Simulation summary

When GeC (space group No. 166) (ε_[0001] = +2.4%, uniaxial) is calculated with HSE06@PBE, the theoretical electronic band gap is 0.95 eV.